[r2SCAN] Y4Ti3WSi4 (P-42m, no. 111): unit cell volume (Z = 1) = 243.0 Å³
[PBEsol] ScAuO2 (P63/mmc): unit cell volume (8 atoms) = 108.8 Å³
[r2SCAN+rVV10] KCu9 (P-3, no. 147): unit cell volume (Z = 2) = 329.4 Å³
[BLYP] perovskite YTiO3 (Pnma): unit cell volume = 240.8 Å³, number of atoms in the cell = 20, volume per atom = 12.04 Å³
[PET-OMat-S (machine-learned potential)] RhNiP (F-43m): unit cell volume = 157.1 Å³, number of formula units Z = 4
[r2SCAN] CaW4Ru45Os6 (P-6m2, no. 187): unit cell volume (Z = 1) = 775.0 Å³, volume per atom = 13.84 Å³
[vdW-DF2] Ge2BiInTe5 (Cm, no. 8): unit cell volume = 685.9 Å³, number of formula units Z = 2, volume per atom = 38.11 Å³
[r2SCAN+U] MnB4O7 (R-3, no. 148): unit cell volume (hexagonal axes) = 341.3 Å³, number of formula units Z = 3, volume per atom = 9.480 Å³
[r2SCANh] InF3 (R-3c, no. 167): unit cell volume (hexagonal axes, Z = 6) = 357.6 Å³
[r2SCAN] InSn3 (P-6m2, no. 187): unit cell volume = 107.3 Å³, number of atoms in the cell = 4
[r2SCAN] Sr3Mg6In5 (Immm, no. 71): unit cell volume = 766.4 Å³, number of atoms in the cell = 28
[r2SCAN] YBiO2Se (I4mm, no. 107): unit cell volume = 180.0 Å³, number of formula units Z = 2, volume per atom = 18.00 Å³
[r2SCAN+D3(BJ)] Zr2TeSe (Imma): unit cell volume = 375.2 Å³, number of atoms in the cell = 16
[PBE] GaAl3As4 (Pmm2): unit cell volume (8 atoms) = 190.1 Å³, volume per atom = 23.76 Å³
[optB88-vdW] Ti4Si2CN (P-3m1, no. 164): unit cell volume = 101.7 Å³, number of formula units Z = 1
[PBEsol] PbBi2Ta2O9 (I4/mmm, no. 139): unit cell volume = 376.3 Å³, number of atoms in the cell = 28
[PBEsol] ZrGe2SiO8 (C2, no. 5): unit cell volume (Z = 2) = 406.1 Å³
[r2SCAN] NaTlO (P3m1): unit cell volume (3 atoms) = 55.65 Å³
[r2SCAN] Cu4O(AsO4)2 (P-1, no. 2): unit cell volume = 363.0 Å³, number of atoms in the cell = 30
[AM05] spinel CuRh2S4 (Fd-3m, no. 227): unit cell volume (56 atoms) = 919.5 Å³
[PBEsol] KBiSeTe (R3m, no. 160): unit cell volume (hexagonal axes) = 392.5 Å³, number of atoms in the cell = 12
[r2SCAN] Cs2InBr5 (P4/mmm, no. 123): unit cell volume = 332.8 Å³, number of atoms in the cell = 8, volume per atom = 41.60 Å³
[PBE] Na3CrO4(O2)2 (P2, no. 3): unit cell volume (12 atoms) = 199.0 Å³
[HSE06] NASICON-type MgTi4(PO4)6: unit cell volume (hexagonal axes, Z = 3) = 1308 Å³